First-principles data

| Compound | Space group | System | Method | Remark | Result | measured |
|---|---|---|---|---|---|---|
| Bi12GeO20 | I23, #197 | - | vdW-DF-cx | - | aggregate shear modulus 35.4 GPa; polycrystalline elastic modulus E 89.7 GPa; polycrystalline Poisson's ratio ν 0.265; elastic stiffness c11 131 GPa; elastic stiffness c12 30.3 GPa; elastic stiffness c13 30.3 GPa | shear modulus = 32 GPa, Young's modulus = 82 GPa, Poisson's ratio = 0.28, C11 = 128 GPa (single crystal, constant electric field), C12 = 30.5 GPa (single crystal, constant electric field) |
| strontium beryllium fluoride (SrBe2F6) | C2/c, #15 | - | DFT-HSE06 | - | calculated minimum vertical gap between the valence and conduction bands 9.70 eV; calculated Eg (with SOC) 9.65 eV | - |
| Al5As3S3 | Pmm2, #25 | As on the S site (AsS), 2h site at (0.5, 0.34, 0.27), under the most favorable growth conditions for the defect | r2SCAN with HSE06 band edges | - | formation energy E_f of the defect with charge 0 for a Fermi level at the top of the valence band 1.08 eV; formation energy E_f of the defect with charge -1 for a Fermi level at the top of the valence band 1.94 eV | - |
| Ca6Te2S3Se | C2, #5 | lattice parameters set to Sr6Te2S3Se values | DFT-PBEsol | - | calculated band-gap energy 1.94 eV | - |
| Ca2GeS4 | Fddd, #70 | - | r2SCAN+rVV10 | - | B/G ratio 2.48; longitudinal sound velocity vL 5.41 km s⁻¹; speed of sound (transverse waves) 2.77 km s⁻¹; average speed of sound 3.10 km s⁻¹; Debye temperature TD 317 K; theoretical minimum κL 0.72 W m⁻¹ K⁻¹ | - |
| c-hafnium oxide | - | holes in the valence band | HSE06 with spin–orbit coupling | - | 900 K Seebeck coefficient when doped to 1e+18 carriers per cubic centimeter 769 uV/K; 900 K Seebeck coefficient when doped to 1e+19 carriers per cubic centimeter 571 uV/K; 900 K Seebeck coefficient when doped to 1e+20 carriers per cubic centimeter 374 uV/K; 900 K Seebeck coefficient when doped to 1e+21 carriers per cubic centimeter 187 uV/K | - |
| Hg2ZnS3 | P3m1 | electrons | HSE06 with spin–orbit coupling | - | maximum power factor per unit relaxation time (PF/τ) at 300 K 1.3 ×10¹⁰ W/(m K² s); maximum power factor per unit relaxation time (PF/τ) at 600 K 3.5 ×10¹⁰ W/(m K² s); maximum power factor per unit relaxation time (PF/τ) at 900 K 6.3 ×10¹⁰ W/(m K² s) | - |
| ordered Hf0.5Ti1.5CS | P3m1, #156 | - | DFT-r2SCAN | - | bulk modulus 184 GPa | - |
| Ra4TeSH4 | Cmmm, #65 | - | DFT-PBEsol | - | speed of sound (longitudinal, polycrystalline) 2.791 km s⁻¹; transverse wave speed cT in a polycrystalline solid 1.447 km s⁻¹; Debye temperature from elastic constants 162.3 K | - |
| ZrCuZnSn intermetallic | Pmmm, #47 | - | DFT-r2SCAN | - | second-order elastic constant C44 65.7 GPa; second-order elastic constant C55 85.0 GPa; second-order elastic constant C66 69.3 GPa | - |
| amorphous Si44Ge16Se26Te14 | - | - | r2SCAN+rVV10 | a learned potential made the glass; this method failed its lab check; its conductivities tend to be low | 100 K thermal conductivity by the Allen-Feldman (AF) method 0.166 W m⁻¹ K⁻¹; 150 K thermal conductivity by the Allen-Feldman (AF) method 0.184 W m⁻¹ K⁻¹; 200 K thermal conductivity by the Allen-Feldman (AF) method 0.194 W m⁻¹ K⁻¹; 250 K thermal conductivity by the Allen-Feldman (AF) method 0.199 W m⁻¹ K⁻¹; 400 K thermal conductivity by the Allen-Feldman (AF) method 0.206 W m⁻¹ K⁻¹; 500 K thermal conductivity by the Allen-Feldman (AF) method 0.208 W m⁻¹ K⁻¹ | - |
| Ba2SeS | R3m | - | r2SCAN+rVV10 | - | enthalpy of formation -2.34 eV/atom | - |